compound  symmetry  method  remark  result
Sn2NiCu3Ag2  Pm, #6  PET-OMat-S (machine-learned potential)  -  volume of the unit cell (Z = 1) 126.7 Å³; volume per atom 15.84 Å³
MgCd3Ge8  R-3m  MACE-MPA-0 (machine-learned potential)  -  unit cell volume (hexagonal axes, 36 atoms) 809.6 Å³; volume per atom 22.49 Å³
GaSi  P-1, #2  r²SCAN  -  volume of the conventional unit cell 1617 Å³; number of formula units Z 40
MoVZrSi6  P2, #3  GGA-PBEsol  -  volume of the unit cell 125.8 Å³; number of formula units Z 1
NiSb2O4  P4_2/mbc, #135  r2SCAN+U  -  conventional cell volume 423.4 Å³; number of atoms in the cell 28
Nb2Ta2CN3  P3m1, #156  PET-OMat-S (machine-learned potential)  -  conventional cell volume 87.50 Å³; number of formula units Z 1; volume per atom 10.94 Å³
Cu2HPS4  P1, #1  PET-OMAD-S (machine-learned potential)  -  cell volume V 128.9 Å³; number of formula units Z 1
Sc4AlInN6  C2  GGA-PBE  -  volume of the unit cell 270.6 Å³; number of atoms in the cell 24; volume per atom 11.28 Å³
Mo3Fe3GeP2  P-62m  r²SCAN  -  conventional cell volume 115.0 Å³; number of formula units Z 1
rutile PbO2  -  GGA-PBEsol  -  cell volume (Z = 2) 85.29 Å³; volume per atom 14.22 Å³
ReWCaKO8  P2/c, #13  r²SCAN  -  unit cell volume 700.3 Å³; number of atoms in the cell 48
K2TeS2  Cmc21  HSE  -  unit cell volume 604.5 Å³; number of formula units Z 4
Nb9Cr3S16  P-3m1, #164  r²SCAN  -  cell volume V 493.1 Å³; number of formula units Z 1
La2Au3ZnSi4  P-4m2  r²SCAN  -  unit-cell volume 194.7 Å³; number of formula units Z 1
TlZnSbBr6  P312  HSE  -  unit cell volume (Z = 1) 319.9 Å³
AlFeTlF6  C2, #5  r2SCAN+U  -  volume of the unit cell (Z = 2) 287.3 Å³; volume per atom 15.96 Å³
Ga3PAsSb  P3m1, #156  PBEsol+D3(BJ)  -  cell volume (Z = 1) 139.7 Å³; volume per atom 23.29 Å³
Al2CuNi3  P4/mmm, #123  GGA-PBEsol  -  conventional cell volume (6 atoms) 68.33 Å³
VSn2Pb4SbO13  P2_1, #4  r2SCANh  -  conventional cell volume 580.0 Å³; number of formula units Z 2
Li6S2ClI  P4/mmm, #123  PBE+D3(BJ)  -  volume of the unit cell 190.8 Å³; number of formula units Z 1; volume per atom 19.08 Å³
Sr4N2BrCl  R-3m  r²SCAN  -  volume of the conventional unit cell (hexagonal axes) 570.7 Å³; number of atoms in the cell 24
cubic Al3Ti  -  MACE-MPA-0 (machine-learned potential)  -  unit cell volume 62.10 Å³; number of atoms in the cell 4; volume per atom 15.53 Å³
Zn7Zr6  R-3m, #166  r²SCAN  -  volume of the conventional unit cell (hexagonal axes) 689.8 Å³; number of atoms in the cell 39; volume per atom 17.69 Å³
Ag5Ca  F-43m, #216  PET-OMat-S (machine-learned potential)  -  unit-cell volume (24 atoms) 491.5 Å³
Sr2NaSiI  P4mm, #99  r²SCAN  -  unit cell volume 217.2 Å³; number of atoms in the cell 5
Al2ZnGeN4  Pmn2_1, #31  r²SCAN  -  unit cell volume 173.9 Å³; number of atoms in the cell 16
TiHfSi4  Amm2, #38  GGA-PBEsol  -  unit-cell volume 179.1 Å³; number of formula units Z 2; volume per atom 14.92 Å³
Ti3Cr2InN4  P6_3/mmc, #194  r²SCAN  -  unit cell volume 218.8 Å³; number of formula units Z 2
Ge3ZnS3Se  R3m, #160  PET-OMat-S (machine-learned potential)  doubtful: it relaxed to a cell whose proportions differ from the given one's by over 8%  conventional cell volume (hexagonal axes, Z = 3) 532.4 Å³; volume per atom 22.18 Å³
Al3Ru2Cd  P4/mmm, #123  GGA-PBEsol  -  volume of the unit cell (6 atoms) 88.63 Å³
CuCo2Nb3  P4/mmm, #123  HSE  -  unit-cell volume 84.50 Å³; number of formula units Z 1
SrSi2  P6/mmm, #191  r²SCAN  -  volume of the unit cell (3 atoms) 68.12 Å³